Calculated properties

Task: estimate the r2SCAN result for Ti$_{5}$MoCo$_{4}$ [P4/mmm] (biaxial ε$_{∥}$ = -0.75%, (110) plane).
Answer: (110) out-of-plane strain 0.772 %

Q: What does PBEsol give for K$_{3}$NiO$_{2}$ [P4$_{2}$/mnm] (biaxial ε$_{∥}$ = -3%, (110) plane)?
A: The (110) out-of-plane strain is 1.545 %.